According to r2SCAN meta-GGA, intermetallic Mo2Ni6Cu (space group P4_2/mnm, #136) has an energy above the ground-state hull of 49 meV atom⁻¹, an atomization energy per atom of 4.78 eV atom⁻¹, a Fermi-level density of states of 0.50 per eV per atom, a bare electronic specific heat coefficient γ of 10.53 mJ/(mol K²) and a crystallographic density Dx of 9.68 g cm⁻³. According to r2SCAN meta-GGA, LaNi3Pt2 (space group P6/mmm) has an energy above the ground-state hull of 92 meV atom⁻¹, an atomization energy per atom of 5.39 eV atom⁻¹, a Fermi-level density of states of 0.65 per eV per atom, a bare electronic specific heat coefficient γ of 9.18 mJ/(mol K²), a crystallographic density Dx of 12.04 g cm⁻³ and a formation energy with SOC of -0.500 eV atom⁻¹. At the r2SCAN meta-GGA level, CaGeRh3Si (space group P-6m2, #187) shows an energy above the ground-state hull of 27 meV atom⁻¹, an atomization energy per atom of 5.35 eV atom⁻¹, a Fermi-level density of states of 0.30 per eV per atom, a bare electronic specific heat coefficient γ of 4.26 mJ/(mol K²) and a crystallographic density Dx of 7.50 g cm⁻³. According to r2SCAN meta-GGA, intermetallic CuAu5 (space group P-62m, #189) has an energy above the ground-state hull of 31 meV atom⁻¹, an atomization energy per atom of 3.49 eV atom⁻¹, a Fermi-level density of states of 0.29 per eV per atom, a bare electronic specific heat coefficient γ of 4.08 mJ/(mol K²), a crystallographic density Dx of 17.38 g cm⁻³ and a formation energy with SOC of 0.003 eV atom⁻¹. At the r2SCAN meta-GGA level, Zr2Ni2Zn (space group Immm) shows an energy above the ground-state hull of 28 meV atom⁻¹, an atomization energy per atom of 4.85 eV atom⁻¹, a Fermi-level density of states of 0.84 per eV per atom, a bare electronic specific heat coefficient γ of 9.95 mJ/(mol K²) and a crystallographic density Dx of 7.66 g cm⁻³. According to r2SCAN+rVV10, InTaSe4 (indium tantalum selenide) (space group C2/m, #12) has an energy above the ground-state hull of 74 meV atom⁻¹, an atomization energy per atom of 4.33 eV atom⁻¹, a Fermi-level density of states of 0.03 per eV per atom, a bare electronic specific heat coefficient γ of 0.48 mJ/(mol K²), a crystallographic density Dx of 6.77 g cm⁻³ and a formation energy with SOC of -0.695 eV atom⁻¹. At the r2SCAN meta-GGA level, intermetallic Sc6MnAl2 (space group P-62m, #189) shows an energy above the ground-state hull of 57 meV atom⁻¹, an atomization energy per atom of 4.07 eV atom⁻¹, a Fermi-level density of states of 0.94 per eV per atom, a bare electronic specific heat coefficient γ of 19.89 mJ/(mol K²) and a crystallographic density Dx of 3.22 g cm⁻³. According to r2SCAN meta-GGA, ThCr2B6 (thorium chromium boride) (space group Immm, #71) has an energy above the ground-state hull of 0.0 meV atom⁻¹, an atomization energy per atom of 6.12 eV atom⁻¹, a Fermi-level density of states of 0.29 per eV per atom, a bare electronic specific heat coefficient γ of 6.12 mJ/(mol K²), a crystallographic density Dx of 7.84 g cm⁻³ and a formation energy with SOC of -0.551 eV atom⁻¹. At the r2SCAN meta-GGA level, Ti2Si (titanium silicide) (space group P6_3/mmc, #194) shows an energy above the ground-state hull of 57 meV atom⁻¹, an atomization energy per atom of 5.34 eV atom⁻¹, a Fermi-level density of states of 0.11 per eV per atom, a bare electronic specific heat coefficient γ of 0.78 mJ/(mol K²) and a crystallographic density Dx of 4.58 g cm⁻³. At the r2SCAN+U level, CuMnCrO4 (copper manganese chromium oxide) (space group Imma, #74) shows an energy above the ground-state hull of 14 meV atom⁻¹, a Fermi-level density of states of 0.09 per eV per atom, a bare electronic specific heat coefficient γ of 1.47 mJ/(mol K²) and a crystallographic density Dx of 5.40 g cm⁻³. According to r2SCAN meta-GGA, CaAuGaAl (space group Amm2) has an energy above the ground-state hull of 53 meV atom⁻¹, an atomization energy per atom of 3.61 eV atom⁻¹, a Fermi-level density of states of 0.26 per eV per atom, a bare electronic specific heat coefficient γ of 2.48 mJ/(mol K²), a crystallographic density Dx of 7.03 g cm⁻³ and a formation energy with SOC of -0.645 eV atom⁻¹. At the r2SCAN meta-GGA level, Ta4VSi3 (tantalum vanadium silicide) (space group I4/mcm, #140) shows an energy above the ground-state hull of 43 meV atom⁻¹, an atomization energy per atom of 6.96 eV atom⁻¹, a Fermi-level density of states of 0.42 per eV per atom, a bare electronic specific heat coefficient γ of 7.92 mJ/(mol K²), a crystallographic density Dx of 11.78 g cm⁻³ and a formation energy with SOC of -0.655 eV atom⁻¹.